{"formula": "Ga3B2As4Sb", "sg": "R3m", "xc": "PBEsol+D3(BJ)-ATM", "volume [Å³ per atom]": 19.3}
{"formula": "Ta2GeC", "sg": "P63/mmc", "xc": "revTPSS", "volume [Å³ per atom]": 13.9}